{"compound": "Ce2N2S", "space_group": "P-3m1", "method": "r2SCAN meta-GGA", "density [g/cm³]": 6.35, "cohesive energy [eV/atom]": 6.06}
{"compound": "cubic Cs₂LaAuCl₆", "space_group": "Fm-3m", "method": "r2SCAN+rVV10", "density [g/cm³]": 4.18, "cohesive energy [eV/atom]": 3.81}